First-principles data

With PET-OMat-S (machine-learned potential), we obtain for RhCo (P-6m2) a unit cell volume (Z = 1) of 25.43 Å³. Calculations on Na₂GeMoN₄ (I4̄, tetragonal) with HSE06 yield a cell volume V of 226.4 Å³ and a number of formula units Z of 2. Calculations on MgCdHg3Te5 (R3m) with PBEsol yield a cell volume (hexagonal axes, 30 atoms) of 1026 Å³. Calculations on ScHf₂P (Cmcm, orthorhombic) with r²SCAN yield a unit cell volume of 312.8 Å³, a number of atoms in the cell of 16 and a volume per atom of 19.55 Å³. With PBE, we obtain for LuPt₂Al (Fm3̄m, cubic) a volume of the conventional unit cell (Z = 4) of 281.0 Å³ and a volume per atom of 17.56 Å³. Calculations on MnPt₂Se₆ (P3̄1m, trigonal) with r²SCAN yield a unit cell volume (9 atoms) of 209.5 Å³. Calculations on Nb4PdIn (P2/m) with HSEsol+SOC yield a cell volume (6 atoms) of 103.8 Å³ and a volume per atom of 17.30 Å³. With PBE+D3(BJ), we obtain for MgZrO₃ (P4mm, tetragonal) a unit cell volume (5 atoms) of 71.24 Å³. Calculations on YCd₂AsSe₂ (P3̄m1, trigonal) with r2SCANh yield a unit cell volume of 166.5 Å³ and a number of formula units Z of 1. With PET-OMAD-S (machine-learned potential), we obtain for ordered Ta₀.₅Nb₂.₅CN₂ (C2/m, monoclinic) a conventional cell volume (24 atoms) of 257.2 Å³. Calculations on Ge3Si7 (Imm2) with r²SCAN yield a unit-cell volume (20 atoms) of 416.8 Å³. With r²SCAN, we obtain for ErCl₃ (C2/m, monoclinic) a volume of the conventional unit cell of 1405 Å³ and a number of formula units Z of 12. Calculations on HfN (P6₃/mmc, hexagonal) with r²SCAN yield a cell volume V of 94.40 Å³ and a number of formula units Z of 4. Calculations on VMnCoGa (P4̄3m, cubic) with r²SCAN yield a volume of the unit cell (Z = 4) of 196.6 Å³ and a volume per atom of 12.29 Å³. With r²SCAN, we obtain for PbO (P4/nmm) a cell volume of 84.76 Å³ and a number of formula units Z of 2. Calculations on Pt₄Cu₃Ag₂ (Imm2, orthorhombic) with PBEsol yield a cell volume of 256.6 Å³ and a number of atoms in the cell of 18. Calculations on W₅Mo₇ (P2/m, monoclinic) with r²SCAN yield a volume of the unit cell (Z = 1) of 189.1 Å³ and a volume per atom of 15.76 Å³. With r²SCAN, we obtain for Ag2InAlTe4 (I-4) a unit cell volume of 518.1 Å³ and a number of formula units Z of 2. With PBEsol, we obtain for InBAlAs3 (Cm) a unit cell volume of 250.6 Å³ and a number of formula units Z of 2. With r²SCAN, we obtain for PbGe₃ (R3̄m, rhombohedral) a conventional cell volume (hexagonal axes) of 653.8 Å³ and a number of atoms in the cell of 24. Calculations on Nb₇Pt (I4/mmm, tetragonal) with PBEsol yield a volume of the conventional unit cell (Z = 2) of 273.3 Å³. With PBEsol, we obtain for PtZn₂Ge (P6₃/mmc, hexagonal) a conventional cell volume (Z = 2) of 125.7 Å³. Calculations on KBeAs (P6̄m2, hexagonal) with r²SCAN yield a cell volume of 67.92 Å³, a number of formula units Z of 1 and a volume per atom of 22.64 Å³. With RPBE+D3, we obtain for GaAlO3 (R3) a unit cell volume (hexagonal axes) of 292.7 Å³ and a number of formula units Z of 6.